DFT results

| Formula | Symmetry | Theory | Bulk modulus K [GPa] |
|---|---|---|---|
| Co2Ni5 | C2/c | r²SCAN | 222 |
| BaCa4Au5 | P4/mmm | r²SCAN | 51 |
| CuZnMo2O8 | P1 | r²SCAN | 68 |
| SrRuSi | P4/nmm | r²SCAN | 33 |
| Mg3Ag7In2 | I4/mmm | r²SCAN | 82 |
| Ta7Ir | Im-3m | GGA-PBEsol | 229 |
| Y3IrPtAgIn3 | P-6 | r²SCAN | 99 |
| IrAgB | Fdd2 | r²SCAN | 210 |
| FeRh4Al3 | P4/mmm | r²SCAN | 216 |
| MnPt | P4/mmm | r²SCAN | 181 |
| NbSiO4 | I41/amd | r²SCAN | 218 |
| Cu2ZnMn5Te8 | P-4m2 | r²SCAN | 46 |